Calculated properties

rhombohedral Tl3MnSc3S8 (R-3m)
functional: DFT (r2SCAN)
net magnetic moment: 0.00 μB per atom

monoclinic Sr3CaY2MgSn5O18 (P21/m)
functional: hybrid DFT (HSE06)
net magnetic moment: 0.00 μB per atom

triclinic AmCl5 (P-1)
functional: r2SCAN+rVV10
net magnetic moment: 1.00 μB per atom

trigonal Fe2Co3 (P3m1), uniaxial strain ε = -2% along [0001]
functional: DFT (r2SCAN)
net magnetic moment: 2.17 μB per atom

tetragonal CdAl2SnAs4 (I-4)
functional: r2SCAN+rVV10
net magnetic moment: 0.00 μB per atom

Lu2MgHfO6 (R-3)
functional: DFT (r2SCAN)
net magnetic moment: 0.00 μB per atom

orthorhombic Fr2NaMnAs2 (Ibam)
functional: r2SCAN+rVV10
net magnetic moment: 0.67 μB per atom

TiFe2Co5 (I4/mmm)
functional: DFT (r2SCAN)
net magnetic moment: 1.68 μB per atom

orthorhombic MnFe (Cmmm)
functional: DFT (r2SCAN)
remark: doubtful: it relaxed to a cell whose proportions differ from the given one's by over 8%
net magnetic moment: 1.14 μB per atom

monoclinic NiCrTe4 (P2/m)
functional: r2SCAN+rVV10
net magnetic moment: 0.00 μB per atom

ZrFe5 (F-43m)
functional: DFT (r2SCAN)
net magnetic moment: 1.96 μB per atom

monoclinic Ba6Si2O (P21/c)
functional: DFT (r2SCAN)
net magnetic moment: 0.00 μB per atom

tetragonal RhPd4Pt15 (P4/mmm)
functional: DFT (r2SCAN)
net magnetic moment: 0.31 μB per atom

monoclinic Ba5Bi2O2 (C2/m)
functional: r2SCAN+rVV10
net magnetic moment: 0.00 μB per atom

NaGdOs3Si3 (P4/nmm)
functional: DFT (r2SCAN)
remark: the magnetic order is undecided
net magnetic moment: 0.00 μB per atom

tetragonal KBa5Ru2H12OF (P4/m)
functional: DFT (r2SCAN)
net magnetic moment: 0.00 μB per atom

Sc3NiIn2 (P4/mmm)
functional: hybrid DFT (HSE06)
net magnetic moment: 0.10 μB per atom

monoclinic Na2US3 (C2/m)
functional: DFT (r2SCAN)
remark: the magnetic order is undecided
net magnetic moment: 0.33 μB per atom

orthorhombic CsZnScS3 (Cmcm)
functional: DFT-PBEsol
net magnetic moment: 0.00 μB per atom

triclinic RbTcHCl6 (P1)
functional: r2SCAN+rVV10
net magnetic moment: 0.00 μB per atom

orthorhombic LiZn5F12 (Cmmm)
functional: DFT (r2SCAN)
net magnetic moment: 0.06 μB per atom

orthorhombic CoNiCuIn (Pmmm)
functional: hybrid DFT (HSE06)
net magnetic moment: 0.47 μB per atom

rhombohedral Rb2MgNp3O12 (R-3m)
functional: DFT (r2SCAN)
net magnetic moment: 0.06 μB per atom

monoclinic MnRuBr6 (C2/m), (010) plane strained biaxially by -2.4%, remaining dimensions unchanged
functional: DFT (LDA)
net magnetic moment: 0.71 μB per atom

tetragonal CrPd9Au2 (P4/mmm)
functional: mBEEF
net magnetic moment: 0.31 μB per atom

monoclinic CuRu2O6 (C2)
functional: r2SCAN+U
net magnetic moment: 0.04 μB per atom

tetragonal KMo4O6 (P4/mbm)
functional: DFT (r2SCAN)
net magnetic moment: 0.00 μB per atom

Ca2Co3Zn (R-3m)
functional: DFT (r2SCAN)
net magnetic moment: 0.62 μB per atom

ScCr2Ge2 (I4/mmm), -0.5% biaxial strain in the (001) plane
functional: HSEsol
net magnetic moment: 0.00 μB per atom

alpha-calcium zinc phosphate
functional: hybrid DFT (HSE06)
net magnetic moment: 0.00 μB per atom

Hf3Cu4Ga4 (Immm)
functional: DFT (r2SCAN)
net magnetic moment: 0.00 μB per atom

RuCo4Ni5 (P3m1)
functional: HISS
net magnetic moment: 1.29 μB per atom